compound  space group  theory  volume per atom [A^3/atom]
CuBa2Te2F2  P-4m2  r2SCAN+rVV10  25
ScInGa2N4  P3m1  DFT-PBEsol  13